First-principles data

r2SCAN+U predicts that beta-Co$_2$SiO$_4$ has a bulk modulus of 191 GPa. Experimentally, Co2SiO4 (phase not stated) has a bulk modulus of 148.2 GPa (300 K, adiabatic, isotropic average). rVV10 gives SiSb$_4$Se$_7$ (space group P-3m1) a bulk modulus of 41 GPa. r2SCAN meta-GGA predicts that Mg2Rh3Ir3B4 (space group Pm) has a bulk modulus of 215 GPa. Stillinger-Weber (force field) gives ZnHg$_2$Cd$_3$S$_6$ (space group P3m1) a bulk modulus of 70 GPa. r2SCAN meta-GGA predicts that CoLu$_2$B$_6$ (space group Pbam) has a bulk modulus of 195 GPa. r2SCAN+rVV10 gives C$_{12}$H$_8$Br$_2$CoN$_4$ (space group P-1) a bulk modulus of 13 GPa. r2SCAN meta-GGA predicts that GaCs$_7$As$_2$ (space group Immm) has a bulk modulus of 4 GPa. r2SCAN meta-GGA predicts that CrP (space group P-6m2) has a bulk modulus of 210 GPa. DFT (PBEsol) predicts that SnTl$_2$ZnSb$_4$ (space group I-42m) has a bulk modulus of 41 GPa. r2SCAN meta-GGA predicts that Al$_7$Co$_2$Fe$_2$ (space group C2/m) has a bulk modulus of 137 GPa. BLYP gives pyrite FeS$_2$ (space group Pa-3) a bulk modulus of 125 GPa. In experiments on FeS2 (Pa-3), the bulk modulus is 147.5 GPa (pyrite). DFT (PBEsol) predicts that Al$_2$MgSe$_4$ (space group I-42m) has a bulk modulus of 39 GPa.